Calculated properties

[r2SCAN+rVV10] Ba5Se4Te in I4/m, tetragonal: formation energy = -2.32 eV/atom